Calculated properties

Al2CuLiS4 in Pc by DFT (r2SCAN) → unit-cell volume 304.0 Å³, number of formula units Z 2
AgK3Te2 in Ibam by DFT (r2SCAN) → unit-cell volume (24 atoms) 1031 Å³